Simulation summary

| compound | space group | theory | remark | result |
|---|---|---|---|---|
| paramontroseite vanadium dioxide | Pnma, no. 62 | PET-OMat-S (machine-learned potential) | doubtful: it relaxed to a cell whose proportions differ from the given one's by over 8% | volume of the unit cell 136.1 Å³; number of atoms in the cell 12; volume per atom 11.34 Å³ |
| Sb2Te5 | C2/m | DFT-LDA | - | cell volume 452.5 Å³; number of atoms in the cell 14; volume per atom 32.32 Å³ |
| AuAlO2 | R-3m | SevenNet-0 (machine-learned potential) | - | cell volume (hexagonal axes, Z = 3) 138.3 Å³; volume per atom 11.52 Å³ |
| Al4PAsSb2 | P-4m2, no. 115 | SCAN+rVV10 | - | cell volume 201.2 Å³; number of atoms in the cell 8 |
| Al2NAs | Pmn21, no. 31 | GGA-PBEsol | - | unit cell volume (Z = 2) 122.1 Å³; volume per atom 15.26 Å³ |
| InAlGaAs2Sb | Cm, no. 8 | HSE | - | unit-cell volume 642.5 Å³; number of formula units Z 4 |
| MnCoPdNi intermetallic | Pmm2, no. 25 | DFT-LDA | - | conventional cell volume (4 atoms) 46.18 Å³ |
| Ti2TaC2Si | P63mc, no. 186 | MACE-MPA-0 (machine-learned potential) | - | unit cell volume (12 atoms) 146.4 Å³ |
| strontium nickel sulfide (SrNiS3) | P63/mmc, no. 194 | GGA-PBEsol | - | unit cell volume (Z = 2) 192.2 Å³ |
| TiCoCuAl | P4mm | PET-OMAD-S (machine-learned potential) | - | unit cell volume (4 atoms) 50.47 Å³ |
| TiRh2Cu intermetallic | P4/mmm, no. 123 | GGA-PBEsol | - | conventional cell volume 52.90 Å³; number of formula units Z 1; volume per atom 13.23 Å³ |
| CsRb2AgF4 | Imm2 | DFT-LDA | - | unit-cell volume (Z = 2) 316.4 Å³ |
| bismuth platinum telluride (BiPtTe) | P-3m1, no. 164 | r²SCAN | - | cell volume V (6 atoms) 160.5 Å³ |
| strontium calcium fluoride (Sr2CaF6) | Immm, no. 71 | r²SCAN | - | cell volume V 274.3 Å³; number of atoms in the cell 18 |
| GaB3N3P | Cm, no. 8 | MACE-MPA-0+D3(BJ) (machine-learned potential) | - | cell volume V 180.5 Å³; number of atoms in the cell 16 |
| scandium palladium beryllium silicide (Sc3Pd3BeSi2) | P-62m, no. 189 | r²SCAN | - | cell volume 142.1 Å³; number of formula units Z 1 |
| AuAg3In2 intermetallic | Pm, no. 6 | SOGGA11 | - | unit cell volume 121.5 Å³; number of atoms in the cell 6 |
| SnGeS4 | Cmmm, no. 65 | HSE | - | volume of the unit cell 260.1 Å³; number of formula units Z 2 |
| gadolinium scandium sulfide (GdScS3) | Pnma, no. 62 | RPBE | - | conventional cell volume 449.0 Å³; number of formula units Z 4; volume per atom 22.45 Å³ |
| Ca2Cu4SiAs3 | P-4m2, no. 115 | HSE | - | volume of the conventional unit cell 173.7 Å³; number of atoms in the cell 10; volume per atom 17.37 Å³ |
| lead cadmium telluride (Pb3CdTe4) | R-3m, no. 166 | PET-OMat-S (machine-learned potential) | - | unit cell volume (hexagonal axes) 809.9 Å³; number of formula units Z 3 |
| Co2AgP2O8 | P21/c | PBE+U | - | cell volume V (Z = 2) 321.9 Å³ |
| MgCdSi2P4 | I-4, no. 82 | MACE-MPA-0 (machine-learned potential) | - | unit cell volume 344.8 Å³; number of formula units Z 2 |
| cesium zinc antimonide (CsZnSb) | P-6m2, no. 187 | HSE | - | conventional cell volume 110.9 Å³; number of atoms in the cell 3 |
| B2In2PAs3 | Cm, no. 8 | GGA-PBEsol | - | conventional cell volume (16 atoms) 313.7 Å³ |
| ScB2C2 | I4/mcm, no. 140 | LAK | - | cell volume (Z = 4) 185.1 Å³; volume per atom 9.257 Å³ |
| potassium lanthanum tungsten oxide (KLaWO5) | P212121, no. 19 | r²SCAN | - | unit cell volume 554.2 Å³; number of formula units Z 4 |
| La3Fe4CmO12 | Pm | r²SCAN+U | - | unit cell volume (20 atoms) 242.8 Å³ |
| manganese iron niobium oxide (MnFe2Nb2O8) | C2/c, no. 15 | PBE+U | - | cell volume 632.8 Å³; number of atoms in the cell 52; volume per atom 12.17 Å³ |
| CoPS3 (cobalt phosphorus trisulfide) | C2/m, no. 12 | vdW-DF2 | - | volume of the conventional unit cell (20 atoms) 400.2 Å³ |
| lithium protactinium uranium oxide (LiPaUO6) | P321, no. 150 | r²SCAN | - | volume of the conventional unit cell (27 atoms) 356.7 Å³; volume per atom 13.21 Å³ |
| La2W3O12 (lanthanum(III) tungstate) | Pbcn, no. 60 | r²SCAN | - | conventional cell volume 1635 Å³; number of atoms in the cell 68; volume per atom 24.05 Å³ |